{"compound": "Pb4S2SeTe", "space_group": "P2/m", "method": "revTPSS", "volume of the conventional unit cell [Å³]": 230.5, "number of formula units Z": 1}
{"compound": "In3As2Sb", "space_group": "F222", "method": "SevenNet-l3i5 (machine-learned potential)", "volume of the conventional unit cell [Å³]": 765.1, "number of formula units Z": 4}
{"compound": "Ta3NbS10", "space_group": "Pm", "method": "DFT-PBE", "volume of the conventional unit cell [Å³]": 347.6, "number of formula units Z": 1, "volume per atom [Å³]": 24.83}
{"compound": "CaGe2P2", "space_group": "R-3m", "method": "DFT-r2SCAN", "volume of the conventional unit cell (hexagonal axes) [Å³]": 310.8, "number of atoms in the cell": 15}
{"compound": "Ba3Sn3N4", "space_group": "C2/m", "method": "DFT-r2SCAN", "volume of the conventional unit cell (Z = 4) [Å³]": 953.2}
{"compound": "Mn5CP2", "space_group": "Pnma", "method": "r2SCAN+rVV10", "volume of the conventional unit cell (32 atoms) [Å³]": 363.2}
{"compound": "Tl2PaTe3O12", "space_group": "R-3m", "method": "DFT-r2SCAN", "volume of the conventional unit cell (hexagonal axes, Z = 3) [Å³]": 894.2}
{"compound": "zinc-blende CdSe", "space_group": "F-43m", "method": "DFT-PBE", "volume of the conventional unit cell (Z = 4) [Å³]": 238.7}
{"compound": "GdAgGe", "space_group": "P-62m", "method": "r2SCAN+D4", "volume of the conventional unit cell (Z = 3) [Å³]": 187.8, "volume per atom [Å³]": 20.87}
{"compound": "V2AtCl5", "space_group": "Pm", "method": "r2SCAN+U+rVV10", "volume of the conventional unit cell (Z = 1) [Å³]": 216.9}
{"compound": "KCuSe", "space_group": "P63/mmc", "method": "DFT-PBEsol", "volume of the conventional unit cell (Z = 2) [Å³]": 141.3}
{"compound": "SnGe2C", "space_group": "Pmm2", "method": "DFT-r2SCAN", "volume of the conventional unit cell [Å³]": 76.58, "number of atoms in the cell": 4, "volume per atom [Å³]": 19.14}
{"compound": "alumina", "space_group": "R3m", "method": "DFT-r2SCAN", "volume of the conventional unit cell (hexagonal axes) [Å³]": 135.2, "number of atoms in the cell": 15}
{"compound": "CuTaW2", "space_group": "P4mm", "method": "DFT-r2SCAN", "volume of the conventional unit cell [Å³]": 61.47, "number of formula units Z": 1, "volume per atom [Å³]": 15.37}
{"compound": "Li2Ni3As", "space_group": "R-3m", "method": "vdW-DF2", "volume of the conventional unit cell (hexagonal axes) [Å³]": 252.4, "number of formula units Z": 3}
{"compound": "MgHfF6", "space_group": "R-3", "method": "DFT-PBEsol", "volume of the conventional unit cell (hexagonal axes, 24 atoms) [Å³]": 379.1}